Q: What does r2SCAN give for orthorhombic Rb$_{2}$TlPdCl$_{5}$ (rubidium thallium palladium chloride) (Cmmm)?
A: The total magnetic moment is 0.00 μB per formula unit.

Task: estimate the r2SCAN result for trigonal Rb$_{2}$HfF$_{6}$ (rubidium hexafluorohafnate) (P-3m1).
Answer: total magnetic moment 0.00 μB per formula unit

Task: estimate the PBEsol result for cubic CrNi$_{2}$In intermetallic (Pm-3m) (remark: another spin order may be lower).
Answer: total magnetic moment 2.53 μB per formula unit

Task: estimate the SCAN result for rhombohedral LaSbFe$_{2}$O$_{6}$ (R32) (remark: another spin order may be lower).
Answer: total magnetic moment 8.94 μB per formula unit

Q: What does r2SCAN give for LaAuPb2 (P4/nmm)?
A: The total magnetic moment is 0.00 μB per formula unit.

Q: What does r2SCAN+U give for trigonal Li$_{4}$V$_{2}$F$_{9}$ (lithium vanadium fluoride) (P-3c1)?
A: The total magnetic moment is 5.00 μB per formula unit.

Q: What does r2SCAN give for trigonal Co$_{2}$MoTe$_{6}$ (cobalt molybdenum telluride) (P-31m)?
A: The total magnetic moment is 0.02 μB per formula unit.

Q: What does HSE06 give for orthorhombic Fe$_{4}$Pd$_{3}$Pt$_{2}$ intermetallic (Imm2) (remark: doubtful: the cells may differ in a second way, such as a distortion that only some of them made, so their differences needn't come from the stated change; another spin order may be lower)?
A: The total magnetic moment is 14.84 μB per formula unit.

Q: What does r2SCAN+rVV10 give for orthorhombic TiOsS$_{2}$I$_{2}$ (Imm2)?
A: The total magnetic moment is 0.00 μB per formula unit.

Q: What does HSE06 give for CrHgTe4 (P2/m)?
A: The total magnetic moment is 0.00 μB per formula unit.

Task: estimate the r2SCAN result for trigonal FeTi$_{2}$N$_{3}$ (iron titanium nitride) (P-3m1) (remark: the magnetic order is undecided).
Answer: total magnetic moment 0.00 μB per formula unit

Task: estimate the PBEsol result for orthorhombic TiV$_{2}$C (titanium vanadium carbide) (Cmcm).
Answer: total magnetic moment 0.00 μB per formula unit

Task: estimate the r2SCAN result for Na2AcBiO4 (C2).
Answer: total magnetic moment 0.00 μB per formula unit

Q: What does revTPSS give for cubic Nb$_{2}$WMn intermetallic (Fm-3m) (remark: the magnetic order is undecided)?
A: The total magnetic moment is 0.11 μB per formula unit.

Q: What does PBE+U give for orthorhombic Y$_{2}$CoAsO$_{7}$ (Imma)?
A: The total magnetic moment is 0.00 μB per formula unit.

Task: estimate the r2SCAN+rVV10 result for PbGd2I2 (P-3m1).
Answer: total magnetic moment 0.00 μB per formula unit

Task: estimate the r2SCAN+rVV10 result for rhombohedral K$_{3}$Li$_{2}$Th$_{3}$P$_{4}$ (potassium lithium thorium phosphide) (R-3m).
Answer: total magnetic moment 0.00 μB per formula unit

Q: What does HSE06 give for Fe6Cu3PdNi2 (P4/mmm) (remark: another spin order may be lower)?
A: The total magnetic moment is 20.16 μB per formula unit.

Task: estimate the r2SCAN+rVV10 result for BaMgSbAs (I4/mmm).
Answer: total magnetic moment 0.00 μB per formula unit

Task: estimate the r2SCAN+rVV10 result for EuGe2-type strontium digermanide.
Answer: total magnetic moment 0.00 μB per formula unit

Task: estimate the PBE result for Zr4Ge3As (Pm-3m).
Answer: total magnetic moment 0.00 μB per formula unit

Task: estimate the LDA result for trigonal Ni$_{2}$Mn intermetallic (P-3m1) (remark: not the ground state).
Answer: total magnetic moment 2.47 μB per formula unit

Q: What does r2SCAN+rVV10 give for monoclinic MgIrAs$_{2}$Se$_{6}$ (P2$_{1}$)?
A: The total magnetic moment is 0.00 μB per formula unit.

Q: What does PBEsol+SOC give for cubic Eu$_{2}$FeH$_{6}$ (europium iron hydride) (Fm-3m)?
A: The total magnetic moment is 13.92 μB per formula unit.